Simulation summary

1. Cr1 Nb2 Ru1 (No. 225): PET-OMAD-S (machine-learned potential) lowest zone-center optical phonon frequency (negative if imaginary) 191.7 cm-1, mean coefficient of linear thermal expansion at room temperature 6.918 ppm/°C, Grüneisen parameter at room temperature 1.759, isobaric heat capacity at room temperature 93.76 J/(mol K), entropy (298.15 K) 116.04 J/(mol K)